Calculations on electrons in Ba(C2H2O4)(C2O4)·2H2O (space group C2/c) with r2SCAN+SOC (remark: The electrons are so heavy that they may hop rather than move in bands, which the calculation assumes) yield a thermoelectric power (TEP) at 300 K with doping of 1e+18 per cubic centimetre of -776 μV/K, a thermoelectric power (TEP) at 300 K with doping of 1e+19 per cubic centimetre of -578 μV/K, a thermoelectric power (TEP) at 300 K with doping of 1e+20 per cubic centimetre of -379 μV/K and a thermoelectric power (TEP) at 300 K with doping of 1e+21 per cubic centimetre of -174 μV/K. With r2SCAN, we obtain for RhPtSn (space group P6_3/mmc) a L* (CIELAB colour) of 74, a color coordinate a* of 0.00, a CIELAB b* of 4 and a chroma (C*ab) of 4. With HSE06, we obtain for KTlAgF6 (space group C2) a computed E_gap of 3.04 eV. Calculations on Y12Cu6Sn (space group Im-3) with r2SCAN yield an electron population outside the atomic regions per formula unit of 1.18. With r2SCAN, we obtain for Zr2Nb2Ru (space group R3m) a mass per unit volume of 8.465 g/cm3, an average distance from each atom to its closest neighbor of 2.791 Å, a lattice parameter along the a axis of 4.693 Å, a lattice constant c of 14.48 Å, an average nearest-neighbor distance around Zr (CN = 4) of 2.859 Å and an average nearest-neighbor distance around Nb (CN = 4) of 2.805 Å. With r2SCAN, we obtain for VPt5 (space group Cmmm) a modulus of rigidity (G) of 96.7 GPa, a Young's modulus of 258 GPa, a Poisson's ratio of 0.33, a mass per unit volume of 19 g/cm3, a hydrostatic bulk modulus of 256 GPa and a universal elastic anisotropy (AU) of 0.30. Calculations on SrLiSeF (space group P4/nmm) with WC yield a ΔEf of -2.48 eV/atom. With r2SCAN, we obtain for Y6P2TeSe3 (space group C2/m) an Y–P nearest-neighbor distance of 2.74 Å, an Y–Se nearest-neighbor distance of 2.81 Å and an Y–Te nearest-neighbor distance of 3.03 Å.